Simulation summary

crystal  space group  functional  result
FePO4·H2O  C2/c  r²SCAN+U  ΔE to next VB (same spin) 0.25 eV
Rb2NpO2Cl4  C2/m  r²SCAN+rVV10  ΔE to next VB (same spin) 0.70 eV; absolute VBM↑–VBM↓ separation 0.64 eV
CuFe2S4  R3m  r2SCAN  ΔE to next VB (same spin) 0.00 eV
CsMnSn3O8  P1  r²SCAN+U  ΔE to next VB (same spin) 0.99 eV
Sr7CaMn3Ti5O24  Cm  r²SCAN+U  ΔE to next VB (same spin) 0.00 eV
Na4IrO5  I4  r2SCAN  ΔE to next VB (same spin) 0.03 eV
KAgUTe3  Cmcm  r²SCAN+rVV10  ΔE to next VB (same spin) 0.00 eV
Na2MnBr2Cl2  Cmmm  r²SCAN+U+rVV10  ΔE to next VB (same spin) 0.26 eV
Ba3MnTa2O9  P-3m1  r²SCAN+U  ΔE to next VB (same spin) 0.00 eV
Cs2U2O5F2  C2/m  r²SCAN+U  ΔE to next VB (same spin) 1.09 eV
Na5OsO6  C2/m  r2SCAN  ΔE to next VB (same spin) 1.25 eV
Rb2NbI4Br2  C2/m  r²SCAN+rVV10  ΔE to next VB (same spin) 0.69 eV